We ran r2SCAN meta-GGA on a CaGa4O7(100) slab (C2/c) (terminated by O over Ga) and found that its calculated forbidden gap width at the crystal surface is 2.45 eV.

We ran HSE06 with spin–orbit coupling on electrons in SrMg(SO4)2 (R-3) and found that its thermoelectric power (TEP) at 300 K with doping of 1e+18 per cubic centimetre is -399 uV/K, its thermoelectric power (TEP) at 300 K with doping of 1e+19 per cubic centimetre is -208 uV/K and its thermoelectric power (TEP) at 300 K with doping of 1e+20 per cubic centimetre is -64 uV/K.

When AgCuO4Sr2 (P4/mmm) is calculated with HSE06 with spin–orbit coupling, the S_a (undoped, 300 K) is 16 uV/K, the S_a (undoped, 600 K) is 30 uV/K, the S_a (undoped, 900 K) is 39 uV/K, the intrinsic Seebeck coefficient along the c axis at 300 K is -19 uV/K, the intrinsic Seebeck coefficient along the c axis at 600 K is -34 uV/K and the intrinsic Seebeck coefficient along the c axis at 900 K is -42 uV/K.

We ran r2SCAN meta-GGA on Mg3Sr4 (P6/mmm) and found that its average volume per atom is 40 A^3/atom.

When K2CrH5 (P4/mmm) is calculated with r2SCAN meta-GGA, the average volume per atom is 16 A^3/atom.

When Lu6IrBr10 (P-1) is calculated with r2SCAN+rVV10, the electron effective mass for density of states calculations is 2.5 m0, the conduction band effective density of states N_c at 300 K is 1e+20 cm⁻³, the ΔE to next CB (same spin) is 1.13 eV, the energy offset to the CBM of the other spin channel is 1.16 eV, the m_h* is 1.6 m0 and the m_h* (DOS) is 3.2 m0.

When EuIr2B2 (Fddd) is calculated with r2SCAN meta-GGA, the shear modulus μ is 68.2 GPa, the Young modulus is 182 GPa, the lateral contraction ratio ν is 0.34, the calculated density is 12.3 g/cm³, the incompressibility K is 187 GPa and the universal anisotropy index A^U is 1.2.

We ran r2SCAN meta-GGA on Ni2Si2Sr (Cmcm) (remark: metallic, and in good metals electrons carry most of the heat) and found that its B/G is 1.52, its longitudinal wave speed c_L is 5.23 km s⁻¹, its S-wave velocity V_S is 3.10 km s⁻¹, its mean sound velocity v_m is 3.43 km s⁻¹, its characteristic Debye temperature Θ is 390 K and its minimum lattice thermal conductivity is 0.93 W/m·K.

When CoO16P4V3 (P1) is calculated with r2SCAN+U, the effective DOS N_v (T = 300 K) is 3.3e+20 cm⁻³, the energy separation to the next valence band of the same spin is 0.08 eV and the splitting between the highest spin-up and highest spin-down valence states is 1.02 eV.

We ran r2SCAN meta-GGA on AlFeGaNi (F-43m) and found that its largest sphere-integrated spin magnetic moment is 1.86 Bohr magnetons.

We ran r2SCAN meta-GGA on Fe8GaNb3 (R3m) and found that its heat of formation is 0.0 eV atom⁻¹.

We ran r2SCAN meta-GGA on Ag4As2Sr (P4_2/mnm) and found that its zz component of the Sr electric-field-gradient tensor in its principal axis system is -2.03 ×10²¹ V/m², its EFG asymmetry (Sr) is 0.59, its magnitude of e²qQ/h at the Sr site is 15.0 MHz, its max. NQR freq. (Sr) is 2.43 MHz, its zz component of the Ag electric-field-gradient tensor in its principal axis system is 5.39 ×10²¹ V/m² and its EFG asymmetry (Ag) is 0.25.